First-principles data

| Compound | Symmetry | Functional | Remark | Result |
|---|---|---|---|---|
| CuAu-ordered Ga2SbAs | P-4m2 | HSE06+SOC | - | thermopower of the undoped material at 300 K assuming DOS-proportional scattering -774 μV K⁻¹; thermopower of the undoped material at 600 K assuming DOS-proportional scattering -390 μV K⁻¹; thermopower of the undoped material at 900 K assuming DOS-proportional scattering -262 μV K⁻¹ |
| ordered Hg0.75Zn0.25S | P-43m | r2SCAN+SOC | The undoped crystal's own electrons and holes change the coefficient by 10 μV/K or more up to 10¹⁹ per cm³ at 600 K and up to 10¹⁹ at 900 K, and the second set's often at heavier doping and lower temperature too. Those values, of which some even have their sign reversed, hang on the gap, and on giving electrons and holes the same relaxation time. r2SCAN usually makes a gap too narrow. HSE06 gives these bands a gap of 1.04 eV | thermopower of the undoped material at 300 K assuming DOS-proportional scattering -604 μV K⁻¹; thermopower of the undoped material at 600 K assuming DOS-proportional scattering -266 μV K⁻¹; thermopower of the undoped material at 900 K assuming DOS-proportional scattering -165 μV K⁻¹ |
| CaYCuSe3 | Cmcm | HSE06+SOC | - | thermopower of the undoped material at 900 K assuming DOS-proportional scattering -418 μV K⁻¹ |
| famatinite Cu3SbS4 | I-42m | HSE06+SOC | - | thermopower of the undoped material at 300 K assuming DOS-proportional scattering -649 μV K⁻¹; thermopower of the undoped material at 600 K assuming DOS-proportional scattering -301 μV K⁻¹; thermopower of the undoped material at 900 K assuming DOS-proportional scattering -181 μV K⁻¹ |
| SrIr2B2 | Fddd | HSE06+SOC | - | thermopower of the undoped material at 300 K assuming DOS-proportional scattering -1 μV K⁻¹; thermopower of the undoped material at 600 K assuming DOS-proportional scattering 0 μV K⁻¹; thermopower of the undoped material at 900 K assuming DOS-proportional scattering 1 μV K⁻¹ |
| NbRhSi | Pnma | r2SCAN+SOC | The undoped crystal's own electrons and holes change the coefficient by 10 μV/K or more up to 10²¹ per cm³ at 300 K, up to 10²¹ at 600 K and up to 10²¹ at 900 K, and the second set's often at heavier doping and lower temperature too. Those values hang on the overlap, and on giving electrons and holes the same relaxation time. HSE06 gives these bands no gap | thermopower of the undoped material at 300 K assuming DOS-proportional scattering 3 μV K⁻¹; thermopower of the undoped material at 600 K assuming DOS-proportional scattering -5 μV K⁻¹; thermopower of the undoped material at 900 K assuming DOS-proportional scattering -7 μV K⁻¹ |
| ordered ZnTe0.5Se0.5 | I-42d | r2SCAN+SOC | - | thermopower of the undoped material at 900 K assuming DOS-proportional scattering -907 μV K⁻¹ |
| Ge3As2Te6 | R3m | HSE06+SOC | - | thermopower of the undoped material at 600 K assuming DOS-proportional scattering 34 μV K⁻¹; thermopower of the undoped material at 900 K assuming DOS-proportional scattering 32 μV K⁻¹ |
| delta-Y2S3 | P21/m | r2SCAN+SOC | - | thermopower of the undoped material at 900 K assuming DOS-proportional scattering -503 μV K⁻¹ |
| YSb3S6 | P2_1/m | HSE06+SOC | - | thermopower of the undoped material at 900 K assuming DOS-proportional scattering -546 μV K⁻¹ |
| LiBa2Si3 | Fddd | r2SCAN+SOC | The undoped crystal's own electrons and holes change the coefficient by 10 μV/K or more up to 10¹⁹ per cm³ at 300 K, up to 10²⁰ at 600 K and up to 10²¹ at 900 K, and the second set's often at heavier doping and lower temperature too. Those values, of which some even have their sign reversed, hang on the gap, and on giving electrons and holes the same relaxation time. r2SCAN usually makes a gap too narrow. HSE06 gives these bands a gap of 0.34 eV | thermopower of the undoped material at 300 K assuming DOS-proportional scattering -276 μV K⁻¹; thermopower of the undoped material at 600 K assuming DOS-proportional scattering -87 μV K⁻¹ |
| CaGaN | P4/nmm | r2SCAN+SOC | The undoped crystal's own electrons and holes change the coefficient by 10 μV/K or more up to 10²¹ per cm³ at 300 K, up to 10²¹ at 600 K and up to 10²¹ at 900 K, and the second set's often at heavier doping and lower temperature too. Those values, of which some even have their sign reversed, hang on the overlap, and on giving electrons and holes the same relaxation time. r2SCAN can close a real gap. HSE06 gives these bands no gap | thermopower of the undoped material at 300 K assuming DOS-proportional scattering -7 μV K⁻¹; thermopower of the undoped material at 600 K assuming DOS-proportional scattering -13 μV K⁻¹; thermopower of the undoped material at 900 K assuming DOS-proportional scattering -17 μV K⁻¹ |
| IrSiTe | P2_1/c | r2SCAN+SOC | The undoped crystal's own electrons and holes change the coefficient by 10 μV/K or more up to 10¹⁸ per cm³ at 900 K, and the second set's often at heavier doping and lower temperature too. Those values hang on the gap, and on giving electrons and holes the same relaxation time. r2SCAN usually makes a gap too narrow. HSE06 gives these bands a gap of 1.51 eV | thermopower of the undoped material at 600 K assuming DOS-proportional scattering 634 μV K⁻¹; thermopower of the undoped material at 900 K assuming DOS-proportional scattering 399 μV K⁻¹ |
| ordered Ba0.8Sr0.2SnO3 | P4/mmm | r2SCAN+SOC | - | thermopower of the undoped material at 900 K assuming DOS-proportional scattering -861 μV K⁻¹ |
| FeP4 | C2221 | r2SCAN+SOC | The undoped crystal's own electrons and holes change the coefficient by 10 μV/K or more up to 10¹⁸ per cm³ at 900 K, and the second set's often at heavier doping and lower temperature too. Those values hang on the gap, and on giving electrons and holes the same relaxation time. r2SCAN usually makes a gap too narrow. HSE06 gives these bands a gap of 1.81 eV | thermopower of the undoped material at 600 K assuming DOS-proportional scattering -235 μV K⁻¹; thermopower of the undoped material at 900 K assuming DOS-proportional scattering -106 μV K⁻¹ |
| NaCuSe | P4/nmm | HSE06+SOC | - | thermopower of the undoped material at 600 K assuming DOS-proportional scattering -974 μV K⁻¹; thermopower of the undoped material at 900 K assuming DOS-proportional scattering -646 μV K⁻¹ |
| Li2IrIn | F-43m | HSE06+SOC | - | thermopower of the undoped material at 300 K assuming DOS-proportional scattering -7 μV K⁻¹; thermopower of the undoped material at 600 K assuming DOS-proportional scattering -12 μV K⁻¹; thermopower of the undoped material at 900 K assuming DOS-proportional scattering -16 μV K⁻¹ |
| Sb2O5 | C2/c | r2SCAN+SOC | The undoped crystal's own electrons and holes change the coefficient by 10 μV/K or more up to 10¹⁸ per cm³ at 900 K, and the second set's often at heavier doping and lower temperature too. Those values hang on the gap, and on giving electrons and holes the same relaxation time. r2SCAN usually makes a gap too narrow. HSE06 gives these bands a gap of 2.34 eV | thermopower of the undoped material at 900 K assuming DOS-proportional scattering -685 μV K⁻¹ |
| RhIn3 | P42/mnm | r2SCAN+SOC | The undoped crystal's own electrons and holes change the coefficient by 10 μV/K or more up to 10²¹ per cm³ at 300 K, up to 10²¹ at 600 K and up to 10²¹ at 900 K, and the second set's often at heavier doping and lower temperature too. Those values, of which some even have their sign reversed, hang on the overlap, and on giving electrons and holes the same relaxation time. HSE06 gives these bands no gap | thermopower of the undoped material at 300 K assuming DOS-proportional scattering -10 μV K⁻¹; thermopower of the undoped material at 600 K assuming DOS-proportional scattering -16 μV K⁻¹; thermopower of the undoped material at 900 K assuming DOS-proportional scattering -19 μV K⁻¹ |
| Ag3SiF7 | Cm | r2SCAN+SOC | The undoped crystal's own electrons and holes change the coefficient by 10 μV/K or more up to 10¹⁸ per cm³ at 900 K, and the second set's often at heavier doping and lower temperature too. Those values hang on the gap, and on giving electrons and holes the same relaxation time. r2SCAN usually makes a gap too narrow. HSE06 gives these bands a gap of 2.96 eV; The holes are so heavy that they may hop rather than move in bands, which the calculation assumes | thermopower of the undoped material at 900 K assuming DOS-proportional scattering -882 μV K⁻¹ |
| AgCu2SbS4 | I-42m | r2SCAN+SOC | The undoped crystal's own electrons and holes change the coefficient by 10 μV/K or more up to 10¹⁹ per cm³ at 300 K, up to 10²⁰ at 600 K and up to 10²⁰ at 900 K, and the second set's often at heavier doping and lower temperature too. Those values, of which some even have their sign reversed, hang on the gap, and on giving electrons and holes the same relaxation time. r2SCAN usually makes a gap too narrow. HSE06 gives these bands a gap of 0.72 eV | thermopower of the undoped material at 300 K assuming DOS-proportional scattering -49 μV K⁻¹; thermopower of the undoped material at 600 K assuming DOS-proportional scattering -27 μV K⁻¹; thermopower of the undoped material at 900 K assuming DOS-proportional scattering -18 μV K⁻¹ |
| Se | C222_1 | r2SCAN+SOC | - | thermopower of the undoped material at 900 K assuming DOS-proportional scattering -87 μV K⁻¹ |
| CuGa2AsTe2 | I-4m2 | r2SCAN+SOC | The undoped crystal's own electrons and holes change the coefficient by 10 μV/K or more up to 10¹⁹ per cm³ at 600 K and up to 10¹⁹ at 900 K, and the second set's often at heavier doping and lower temperature too. Those values, of which some even have their sign reversed, hang on the gap, and on giving electrons and holes the same relaxation time. r2SCAN usually makes a gap too narrow. HSE06 gives these bands a gap of 0.77 eV | thermopower of the undoped material at 300 K assuming DOS-proportional scattering -474 μV K⁻¹; thermopower of the undoped material at 600 K assuming DOS-proportional scattering -246 μV K⁻¹; thermopower of the undoped material at 900 K assuming DOS-proportional scattering -170 μV K⁻¹ |
| PrCoAl4 | Pmma | r2SCAN+SOC | The undoped crystal's own electrons and holes change the coefficient by 10 μV/K or more up to 10²¹ per cm³ at 300 K, up to 10²¹ at 600 K and up to 10²¹ at 900 K, and the second set's often at heavier doping and lower temperature too. Those values, of which some even have their sign reversed, hang on the overlap, and on giving electrons and holes the same relaxation time. In the DFT code and without spin-orbit coupling, HSE06 gives these bands no gap | thermopower of the undoped material at 300 K assuming DOS-proportional scattering 32 μV K⁻¹; thermopower of the undoped material at 600 K assuming DOS-proportional scattering 53 μV K⁻¹; thermopower of the undoped material at 900 K assuming DOS-proportional scattering 64 μV K⁻¹ |